DFT (r2SCAN) predicts that HoZnAsO [P4/nmm] has a hole eff. mass (ab plane) of 0.28 mₑ and a c-axis hole mass mh,c of 1.8 mₑ.
r2SCAN+rVV10 gives C15H12MoN2O6 [P-1] an effective hole mass along a direction tilted 7° from the normal to the a–b plane of 0.78 mₑ, an effective hole mass 7° away from the [110] direction of 2.9 mₑ and an effective hole mass 4° away from the [1−10] direction of 14 mₑ.